Computed values

Task: estimate the HSE06 result for tetragonal Br5 Cs2 I1 Ti1 (space group No. 107).
Answer: computed electronic band gap 2.34 eV

Task: estimate the HSE06 result for V<sub>2</sub>W (space group #139) (cell parameters taken from Ta<sub>2</sub>W).
Answer: mean density of states in a window of roughly ±0.2 eV centred on E<sub>F</sub> 1.206 states/eV per atom and mean Fermi velocity ⟨v<sub>F</sub>⟩ 3.710 10⁵ m/s

Q: What does HSE06 give for Ni<sub>5</sub>SiTe<sub>2</sub> (space group #139)?
A: The computed band gap with SOC is 0.00 eV.

Task: estimate the r2SCAN result for CaFeNiSi<sub>2</sub> (space group #5).
Answer: computed electronic band gap 0.00 eV

Q: What does r2SCAN give for melilite-type Ca<sub>2</sub>O<sub>7</sub>Si<sub>2</sub>Zn?
A: The electron effective mass is 0.49 mₑ.

Q: What does r²SCAN shifted to the HSE06 gap give for Ag2MnGeS4 (space group I-42m)?
A: The n(E ⊥ c) at 589 nm is 2.74 and the c-axis refractive index at 589 nm is 2.84.

Task: estimate the GW (G0W0 from HSE06) result for germanium(IV) selenide (space group #92).
Answer: computed smallest valence-to-conduction band gap at the same k-point 3.021 eV
As measured, GeSe2 (P21/c) has a band gap of 2.5 eV (crystalline).

Q: What does perturbation theory (r²SCAN) give for N<sub>2</sub>SrZr (space group #166)?
A: The electronic dielectric constant supplied to AMSET is 9.1.

Q: What does r2SCAN give for Gd<sub>7</sub>Pd<sub>3</sub> (space group #186)?
A: The color coordinate L* is 76, the a* is 3, the CIELAB yellow-blue coordinate b* is 4 and the colour coordinate C* (CIELAB) is 5.

Task: estimate the r2SCAN result for RbKMnSe2S (space group C2/m) (remark: With all its spins parallel, the crystal lies 31 meV per spin above this order in r2SCAN+rVV10, which is far less than in the model. So its spins don't follow the model, and none of these values can be relied on).
Answer: molecular-field ordering temperature 524 K, Curie–Weiss temperature -385 K, bandwidth of the spin-wave dispersion 64 meV, speed of the fastest magnons 35 km/s and lowest magnon velocity 4.1 km/s

Q: What does r²SCAN+rVV10 give for As<sub>2</sub>CaSn<sub>2</sub>Sr (space group #99)?
A: The mean atoms-in-molecules (AIM) charge on Sr is 1.41 e, the mean atoms-in-molecules (AIM) charge on Ca is 1.46 e, the mean atoms-in-molecules (AIM) charge on Sn is 0.04 e and the mean atoms-in-molecules (AIM) charge on As is -1.47 e.

Task: estimate the r2SCAN result for Ti2CuPdAl2 (space group C2/m) (on the lattice of Zr2CuPdAl2).
Answer: average nearest-neighbor distance 2.734 Å and Ti-site bond length averaged over the 16 nearest neighbours 3.093 Å

Q: What does HSE06 give for praseodymium dititanate (space group #227)?
A: The ρ is 5.87 g/cm^3 and the energy relative to competing phases is 55 meV/atom.

Q: What does r2SCAN give for Mg4Ag5Ga2 (space group P2/m)?
A: The g(E<sub>F</sub>) is 0.26 per eV per atom.

Q: What does r2SCAN give for NiSb<sub>9</sub>Zr<sub>5</sub> (space group #85)?
A: The elastic tensor component C<sub>16</sub> is -22.6 GPa.

Q: What does PET-OMat-S (machine-learned potential) give for FePt2Hg (space group P4/mmm)?
A: The K<sub>0</sub> is 146 GPa.

Task: estimate the HSE06 result for AlGaS<sub>3</sub> (space group #9).
Answer: computed lowest direct bandgap 3.42 eV, ρ 2.89 g/cm^3 and energy relative to competing phases 22 meV/atom

Task: estimate the r2SCAN result for AgPuS<sub>3</sub>Tl (space group #63).
Answer: energy above hull (E<sub>hull</sub>) 0.0 meV/atom, atomization energy per atom 3.96 eV/atom, ρ 7.24 g/cm^3 and SOC-corrected formation energy -1.095 eV/atom

Task: estimate the SevenNet-0 (machine-learned potential) result for Al<sub>4</sub>ScV<sub>2</sub> (space group #139).
Answer: K<sub>0</sub> 121 GPa

Task: estimate the r2SCAN result for Eu<sub>2</sub>(C<sub>2</sub>O<sub>4</sub>)(HPO<sub>3</sub>)<sub>2</sub>·4H<sub>2</sub>O (space group #2).
Answer: elastic tensor component C<sub>24</sub> 5.1 GPa, elastic tensor component C<sub>25</sub> 3.6 GPa, elastic tensor component C<sub>26</sub> -12.8 GPa, elastic tensor component C<sub>34</sub> 4.6 GPa, elastic tensor component C<sub>35</sub> 12.2 GPa and elastic tensor component C<sub>36</sub> -2.6 GPa

Task: estimate the r2SCAN result for BNd<sub>3</sub>O<sub>9</sub>W (space group #173) (evaluated at temperature T = 600 K).
Answer: κ<sub>L</sub> along a 1.6 W/(m·K), LTC along the b-axis 1.6 W/(m·K) and κ<sub>ph</sub> ∥ c 1.7 W/(m·K)

Q: What does r²SCAN+SOC give for AgCdO<sub>2</sub> (space group #12)?
A: The VB spin splitting is 0.00 meV, the valence-band spin-splitting coefficient α is 0.00 eV Å, the energy separation of the spin-split conduction bands is 0.00 meV and the linear spin-splitting coefficient of the conduction band is 0.00 eV Å.

Q: What does HSEsol give for a (10-10) film of Mn3Sn (about 9 Å thick, with Pt for the outermost Sn)?
A: The computed electronic band gap is 0.00 eV.

Task: estimate the HSE06 result for aluminium tribromide (space group #12).
Answer: computed electronic band gap 4.77 eV